r2SCAN meta-GGA run on orthorhombic Fe2MoB4 [Immm] finished: unit cell volume = 115.8 Å³, number of formula units Z = 2, volume per atom = 8.271 Å³
HSE06+D3 run on trigonal CdSb4Te7 [P-3m1] finished: unit-cell volume = 356.9 Å³, number of atoms in the cell = 12
GGA-PBE run on Cs2PdBr6 [Fm-3m] finished: unit cell volume = 1339 Å³, number of atoms in the cell = 36
HSEsol run on cubic InAuZr [F-43m] finished: unit cell volume = 262.4 Å³, number of atoms in the cell = 12
GGA-PBEsol run on triclinic InScTeS5 [P1] finished: unit-cell volume = 218.6 Å³, number of atoms in the cell = 8
PET-OMat-S+D3(BJ) (machine-learned potential) run on tetragonal SnF4 [I4/mmm] finished: conventional cell volume (10 atoms) = 139.0 Å³
OFR2 run on tetragonal ScInNa2Se4 [I-4] finished: volume of the unit cell (Z = 2) = 466.8 Å³
r2SCAN+rVV10 run on Tl2AcAuTe3 [R3m] finished: conventional cell volume (hexagonal axes, Z = 3) = 737.3 Å³